Al4YGd3O12 (space group Pm) was studied in DFT (r2SCAN), where its volume of the unit cell equals 206.4 Å³ and its number of atoms in the cell equals 20.